DFT results

Crystal; Symmetry; Functional; Result; experimental value
Ge1 S3 Y1; P2_1/c; r2SCAN shifted to the HSE06 gap; "refractive index for 589 nm light polarised at an angle of 21° to the a-axis 2.69; refractive index along the b axis at 589 nm 2.71; principal index of refraction at λ = 589 nm with vibration direction 12° from c 2.72"; -
As3 P1 Sn2 Zn2; C2; r2SCAN+rVV10 shifted to the HSE06 gap; "principal index of refraction at λ = 589 nm with vibration direction 50° from c 4.07; refractive index along the b axis at 589 nm 4.14; refractive index for 589 nm light polarised at an angle of 24° to the a-axis 4.20"; -
Ag1 As2 Au1 Cs4; C2/m; r2SCAN+rVV10 shifted to the HSE06 gap; "refractive index along the b axis at 589 nm 2.61; principal index of refraction at λ = 589 nm with vibration direction 44° from c 3.47; refractive index for 589 nm light polarised at an angle of 44° to the a-axis 3.96"; -
As1 Br6 Rb3; P2_1/c; r2SCAN+rVV10 shifted to the HSE06 gap; "principal refractive index at 589 nm (axis close to the bc-plane normal) 2.02; principal index of refraction at λ = 589 nm with vibration direction 3° from c 2.02; refractive index along the b axis at 589 nm 2.04"; -
Bi1 Li1 S2; R-3m; r2SCAN shifted to the HSE06 gap; "refractive index perpendicular to the c axis at 589 nm 3.51; refractive index n_c at 589 nm 3.36"; -
potassium cyanide (KCN); R3m; r2SCAN shifted to the HSE06 gap; "refractive index perpendicular to the c axis at 589 nm 1.49; refractive index n_c at 589 nm 1.69"; "KCN (Fm-3m): refractive index = 1.41 (single crystal, at 589 nm, 298 K); KCN (cubic, Fm-3m): refractive index = 1.41 (at 589 nm)"
Au1 Se3 Sn1 Y1; Pnma; r2SCAN+rVV10 shifted to the HSE06 gap; "refractive index n_a at 589 nm 4.42; refractive index along the b axis at 589 nm 4.01; refractive index n_c at 589 nm 4.06"; -
Ac6 Np1 O12; R-3; r2SCAN shifted to the HSE06 gap; "refractive index perpendicular to the c axis at 589 nm 2.03; refractive index n_c at 589 nm 1.99"; -
C10H15ClCuN2O2S; P-1; r2SCAN+rVV10 shifted to the HSE06 gap; "refractive index for 589 nm light polarised at an angle of 18° to the a-axis 1.58; n(589 nm) at 35° from the b axis 1.81; principal index of refraction at λ = 589 nm with vibration direction 44° from c 1.88"; -
Ca1 La2 Se4; Cmcm; r2SCAN+rVV10 shifted to the HSE06 gap; "refractive index n_a at 589 nm 2.73; refractive index along the b axis at 589 nm 2.74; refractive index n_c at 589 nm 2.65"; -
SrCu2GeSe4; Pmn21; r2SCAN+rVV10 shifted to the HSE06 gap; "refractive index n_a at 589 nm 3.19; refractive index along the b axis at 589 nm 3.10; refractive index n_c at 589 nm 3.42"; -
Cl8 Mn1 Rb3 Tl3; R-3m; r2SCAN+U+rVV10 shifted to the HSE06 gap; "refractive index perpendicular to the c axis at 589 nm 1.77; refractive index n_c at 589 nm 1.80"; -
F7 K3 Sr1; Cm; r2SCAN shifted to the HSE06 gap; "refractive index for 589 nm light polarised at an angle of 3° to the a-axis 1.36; refractive index along the b axis at 589 nm 1.37; refractive index at 589 nm nearly normal to the ab plane 1.61"; -
Bi1 Pu1 Rb2 Se4; P2/m; r2SCAN+rVV10 shifted to the HSE06 gap; "refractive index n for 589 nm light polarised normal to (001) 2.45; refractive index n_a at 589 nm 2.70; refractive index along the b axis at 589 nm 2.85"; -
CsK2NpO5; Immm; r2SCAN shifted to the HSE06 gap with spin–orbit coupling; "refractive index n_a at 589 nm 1.92; refractive index along the b axis at 589 nm 1.90; refractive index n_c at 589 nm 1.91"; -
O10 Pb2 Ta3 Tl1; P4/mmm; r2SCAN shifted to the HSE06 gap; "refractive index perpendicular to the c axis at 589 nm 2.28; refractive index n_c at 589 nm 2.29"; -